{"formula": "Ru2Al3", "sg": "I4/mmm", "xc": "DFT (PBEsol)", "min. optical phonon freq. at Γ (imag. as negative) [cm-1]": 145.9, "mean linear expansion coefficient α at room temperature [ppm/°C]": 8.099, "Grüneisen constant γ at room temperature": 1.712, "Cp at room temperature [J/(mol K)]": 111.20, "entropy at 298.15 K [J/(mol K)]": 116.25}
{"formula": "C15 LaIr2", "xc": "DFT (PBEsol)", "min. optical phonon freq. at Γ (imag. as negative) [cm-1]": 57.34, "mean linear expansion coefficient α at room temperature [ppm/°C]": 7.843, "Grüneisen constant γ at room temperature": 2.089, "Cp at room temperature [J/(mol K)]": 75.33, "entropy at 298.15 K [J/(mol K)]": 128.88}
{"formula": "CsLuS2", "sg": "R-3m", "xc": "PET-OMAD-S (machine-learned potential)", "min. optical phonon freq. at Γ (imag. as negative) [cm-1]": 52.30, "mean linear expansion coefficient α at room temperature [ppm/°C]": 12.59, "in-plane (⊥ c) coefficient of linear thermal expansion at room temperature [ppm/°C]": 1.557, "linear thermal expansion coefficient parallel to the c axis at room temperature [ppm/°C]": 34.66, "Grüneisen constant γ at room temperature": 1.091, "Cp at room temperature [J/(mol K)]": 96.64}
{"formula": "LaRu2P2", "sg": "I4/mmm", "xc": "DFT (PBEsol)", "min. optical phonon freq. at Γ (imag. as negative) [cm-1]": 100.9, "mean linear expansion coefficient α at room temperature [ppm/°C]": 7.391, "Grüneisen constant γ at room temperature": 1.048, "Cp at room temperature [J/(mol K)]": 113.90, "entropy at 298.15 K [J/(mol K)]": 147.40}
{"formula": "potassium arsenide (K3As)", "sg": "P6_3/mmc", "xc": "PET-OMAD-S (machine-learned potential)", "min. optical phonon freq. at Γ (imag. as negative) [cm-1]": 45.22, "mean linear expansion coefficient α at room temperature [ppm/°C]": 40.06, "in-plane (⊥ c) coefficient of linear thermal expansion at room temperature [ppm/°C]": 45.62, "linear thermal expansion coefficient parallel to the c axis at room temperature [ppm/°C]": 28.93, "Grüneisen constant γ at room temperature": 1.443, "Cp at room temperature [J/(mol K)]": 103.16}
{"formula": "LaOs2Si2", "sg": "I4/mmm", "xc": "DFT (PBEsol)", "min. optical phonon freq. at Γ (imag. as negative) [cm-1]": 118.8, "mean linear expansion coefficient α at room temperature [ppm/°C]": 6.660, "Grüneisen constant γ at room temperature": 1.408, "Cp at room temperature [J/(mol K)]": 114.00, "entropy at 298.15 K [J/(mol K)]": 150.65}
{"formula": "C15 ScAl2", "xc": "PET-OMAD-S (machine-learned potential)", "min. optical phonon freq. at Γ (imag. as negative) [cm-1]": 123.0, "mean linear expansion coefficient α at room temperature [ppm/°C]": 10.16, "Grüneisen constant γ at room temperature": 1.161, "Cp at room temperature [J/(mol K)]": 68.25, "entropy at 298.15 K [J/(mol K)]": 78.60}
{"formula": "YGa2", "sg": "P6/mmm", "xc": "DFT (PBEsol)", "min. optical phonon freq. at Γ (imag. as negative) [cm-1]": 44.30, "mean linear expansion coefficient α at room temperature [ppm/°C]": 12.86, "in-plane (⊥ c) coefficient of linear thermal expansion at room temperature [ppm/°C]": 11.42, "linear thermal expansion coefficient parallel to the c axis at room temperature [ppm/°C]": 15.75, "Grüneisen constant γ at room temperature": 1.505, "Cp at room temperature [J/(mol K)]": 73.32}